MgCd2Zn4Te7 (R3m), at 2 GPa | DFT (PBEsol) | cell volume per atom 29 Å^3/atom
rhombohedral perovskite AlLaO3, F_O–N_O | HSE06 hybrid DFT (remark: the host may rearrange around F_O–N_O(+3); the host may rearrange around N_O(+2)) | E_bind for (F_O–N_O)³⁺ formed from F_O⁺ + N_O²⁺ (energy cost of separating the pair) -0.16 eV
BaGeO6Te (P-6c2), H_i center, at the allowed chemical potentials that minimize its formation energy | r²SCAN with HSE06 band edges (remark: further charges may be stable) | energy of formation for net charge +1 with the electron chemical potential at the VBM -2.00 eV | energy of formation for net charge 0 with the electron chemical potential at the VBM 2.10 eV | energy of formation for net charge -1 with the electron chemical potential at the VBM 6.06 eV
OsSSb (P21/c) | r2SCAN meta-GGA | electron effective mass along b 0.93 m_e | effective mass m_n* for electrons 7° away from the a axis 1.5 m_e | conduction-band effective mass at 7° from the normal to the (001) plane 2.6 m_e
AlCo2Ta (Fm-3m), Cu_Co center, sublattice concentration 1/16 | r²SCAN+rVV10 | electronic density of states near the Fermi level (within about 0.4 eV) 0.279 states/eV per atom | spin polarization near the Fermi level 36.77 % | net spin magnetisation per cell 15.5 Bohr magnetons | maximum local spin moment 1.227 Bohr magnetons
Ga4NiSc (P21/m), Pb_Ga center (2-fold site), sublattice concentration 1/16 | r2SCAN meta-GGA | lattice constant a 4.015 Å | unit cell dimension b 6.609 Å | c lattice constant 7.640 Å | average distance from the dopant site to its nearest neighbor 2.526 Å | relative change in volume per atom 3.333 %
F6FeRb3 (Fm-3m) | r²SCAN+SOC | magnetocrystalline anisotropy K -0.034 MJ/m³ | magneto-crystalline anisotropy energy E_MCA -0.040 meV per magnetic atom
CuMgY (Cmcm) | r2SCAN meta-GGA | N(E_F) 0.66 per eV per atom